Computed values

Within r2SCAN+rVV10, Gd2(C3H2O6)3·6H2O in R32, rhombohedral is found to have an energy of formation of -1.35 eV/atom.